Calculated properties

We ran PBE on Cr4AlC3 (#194) (remark: other calculations of this phase find no net moment) and found that its net magnetic moment is 0.78 μB per formula unit.
When OsF6 (#162) is calculated with EV93 (remark: another spin order may be lower), the net magnetic moment is 2.00 μB per formula unit.
We ran HSE06 on CrGeO4 (#109) and found that its net magnetic moment is 2.00 μB per formula unit.
We ran r²SCAN on Mn2N (P42/mnm) and found that its net magnetic moment is 0.00 μB per formula unit.